1. triclinic ZnGa2Te3S in P1, #1: r²SCAN and r²SCAN+rVV10 (remark: signs depend on the cell's orientation) r12 Pockels coefficient -0.52 pm/V, r22 Pockels coefficient 0.48 pm/V, r13 Pockels coefficient -0.43 pm/V, r62 Pockels coefficient 0.22 pm/V, r33 Pockels coefficient 0.16 pm/V, r21 Pockels coefficient 0.14 pm/V
2. CuGaCl4 in P-42c: r2SCAN (remark: signs depend on the cell's orientation) r41 Pockels coefficient -3.31 pm/V, r63 Pockels coefficient -1.75 pm/V
3. rhombohedral cesium germanium bromide in R3m, #160: r²SCAN and r²SCAN+rVV10 (remark: signs depend on the cell's orientation) r51 Pockels coefficient -32.1 pm/V, r33 Pockels coefficient -21.2 pm/V, r22 Pockels coefficient 19.6 pm/V, r13 Pockels coefficient -16.5 pm/V
4. monoclinic monocalcium aluminate in P21, #4: r2SCAN (remark: signs depend on the cell's orientation) r22 Pockels coefficient -1.31 pm/V, r12 Pockels coefficient -0.75 pm/V, r32 Pockels coefficient -0.59 pm/V, r52 Pockels coefficient 0.55 pm/V, r41 Pockels coefficient -0.20 pm/V, r61 Pockels coefficient 0.17 pm/V
5. tetragonal spinel lithium zinc niobate: r2SCAN (remark: signs depend on the cell's orientation) r41 Pockels coefficient 0.46 pm/V
6. rhombohedral BiMg2ScO6 in R3, #146: r2SCAN (remark: signs depend on the cell's orientation) r33 Pockels coefficient -4.16 pm/V, r13 Pockels coefficient 3.67 pm/V, r22 Pockels coefficient 2.63 pm/V, r51 Pockels coefficient 0.92 pm/V, r41 Pockels coefficient 0.41 pm/V, r11 Pockels coefficient -0.15 pm/V
7. MgZnF4 in Pnc2: r2SCAN (remark: signs depend on the cell's orientation) r23 Pockels coefficient -0.42 pm/V, r51 Pockels coefficient 0.38 pm/V, r42 Pockels coefficient -0.16 pm/V, r13 Pockels coefficient 0.10 pm/V, r33 Pockels coefficient 0.07 pm/V
8. 6H-ZnSe in P63mc: r2SCAN (remark: signs depend on the cell's orientation) r33 Pockels coefficient -2.79 pm/V, r13 Pockels coefficient 1.35 pm/V, r51 Pockels coefficient 1.34 pm/V